TaWC2 (space group R-3m, rhombohedral) was studied in DFT (LDA), where its unit cell volume (hexagonal axes) equals 125.7 Å³ and its number of atoms in the cell equals 12.
Within DFT-r2SCAN, Zr10C5As6 (space group R-3m, rhombohedral) is found to have a unit-cell volume (hexagonal axes) of 1059 Å³ and a number of formula units Z of 3.
Within r2SCAN+SOC, Ru2LaSiAs (space group I4mm, tetragonal) is found to have a unit cell volume (10 atoms) of 182.0 Å³.
Within MACE-MPA-0 (machine-learned potential), Au2Pt7 (space group P-31m) is found to have a cell volume V of 145.2 Å³ and a number of atoms in the cell of 9.
tetragonal double perovskite GaSr2SbO6 was studied in DFT-r2SCAN, where its cell volume V (Z = 2) equals 244.0 Å³.
chalcopyrite AlGaP2 was studied in MACE-MPA-0 (machine-learned potential), where its unit-cell volume equals 333.2 Å³ and its number of atoms in the cell equals 16.
SnCsSb (space group P3m1, trigonal) was studied in optB86b-vdW, where its cell volume V equals 122.6 Å³ and its number of atoms in the cell equals 3.
Within DFT-PBEsol, SrTiO3 (STO) (space group R3m, rhombohedral) is found to have a unit cell volume (hexagonal axes, 15 atoms) of 177.7 Å³ and a volume per atom of 11.84 Å³.